Simulation summary

Formula; Symmetry; Functional; Result
rhombohedral YZnPTe; R3̄m, No. 166; HSE06+D3; "cell volume V (hexagonal axes) 605.7 Å³; number of formula units Z 6"
orthorhombic TiTaIrCo₅; Pmm2, No. 25; DFT (r2SCAN); "volume of the conventional unit cell 95.79 Å³; number of atoms in the cell 8"
HfCoBe; Pnma; DFT (r2SCAN); "unit cell volume 155.8 Å³; number of formula units Z 4"
tetragonal TaSn₂; I4/mcm, No. 140; DFT-PBEsol; "volume of the conventional unit cell (12 atoms) 261.6 Å³; volume per atom 21.80 Å³"
Cs; Fm-3m; RPBE; conventional cell volume (4 atoms) 528.6 Å³
petzite (Ag₃AuTe₂); -; r²SCAN+rVV10; unit cell volume (Z = 8) 1116 Å³
orthorhombic LaLuNi₂Sn; Cmmm, No. 65; DFT-PBEsol; "cell volume 394.5 Å³; number of atoms in the cell 20"
MnInO3; P63cm; DFT (r2SCAN); "volume of the conventional unit cell 344.7 Å³; number of formula units Z 6; volume per atom 11.49 Å³"